Simulation summary

- FeAl (Imma), +2% biaxial strain in the (001) plane: PBEsol+DMFT Sommerfeld coefficient 32.72 mJ/(mol K²)
- LaNiIrGa2 (I-4m2): r2SCAN hull distance 34 meV atom⁻¹, cohesive energy 4.95 eV atom⁻¹, DOS at the Fermi level 0.67 per eV per atom, γ_band 7.90 mJ/(mol K²), theoretical density 9.64 g/cc, E_form (SOC) -0.669 eV atom⁻¹
- TiCuAu3 (Cm), temperature: 300: PET-OMat, anharmonic (SCPH), at 300 K, on a structure that the potential relaxed and DFT didn't V(300 K) from SCPH with an ML potential 16.41 Å³/atom, lattice vibrational entropy at room temperature (SCPH, ML force field) 203.0 J/(mol K)
- ZrRuCoP2 (I-4m2): PBEsol+DMFT Sommerfeld coefficient 5.760 mJ/(mol K²)
- TaVSi2As2 (P4mm): PBEsol+DMFT Sommerfeld coefficient 3.414 mJ/(mol K²)
- La2YPt4Ga3 (P-4m2): r2SCAN hull distance 77 meV atom⁻¹, cohesive energy 5.40 eV atom⁻¹, DOS at the Fermi level 0.58 per eV per atom, γ_band 13.6 mJ/(mol K²), theoretical density 10.76 g/cc, E_form (SOC) -1.061 eV atom⁻¹
- Rh4Cu15Au (P4/mmm): r2SCAN hull distance 29 meV atom⁻¹, cohesive energy 4.16 eV atom⁻¹, DOS at the Fermi level 0.64 per eV per atom, γ_band 30.2 mJ/(mol K²), theoretical density 10.54 g/cc, E_form (SOC) 0.018 eV atom⁻¹
- Ti4NiZn3 (P4/mmm): r2SCAN hull distance 38 meV atom⁻¹, cohesive energy 3.73 eV atom⁻¹, DOS at the Fermi level 0.40 per eV per atom, γ_band 7.52 mJ/(mol K²), theoretical density 6.20 g/cc
- BaIn5 (P6/mmm): r2SCAN hull distance 79 meV atom⁻¹, cohesive energy 2.69 eV atom⁻¹, DOS at the Fermi level 0.52 per eV per atom, γ_band 7.32 mJ/(mol K²), theoretical density 6.65 g/cc
- melt-quenched amorphous Ge17Ag5Se50S28: r²SCAN+rVV10 (remark: a learned potential made the glass) vibrational entropy at 300 K 4.65 k_B per atom, energy of zero-point motion 31.6 meV atom⁻¹
- YNbRh2Bi2 (Pmn2_1): r2SCAN heat capacity at 50 K and constant volume 51.6 J/(mol K), heat capacity at 100 K and constant volume 105.6 J/(mol K), heat capacity at 200 K and constant volume 136.2 J/(mol K), heat capacity at 298 K and constant volume 143.4 J/(mol K), heat capacity at 600 K and constant volume 148.2 J/(mol K), heat capacity at 1000 K and constant volume 148.8 J/(mol K)
- BiSn4PTe4 (C2/m), temperature: 300: PET-OMat, anharmonic (SCPH), at 300 K, on a structure that the potential relaxed and DFT didn't V(300 K) from SCPH with an ML potential 31.65 Å³/atom, lattice vibrational entropy at room temperature (SCPH, ML force field) 502 J/(mol K)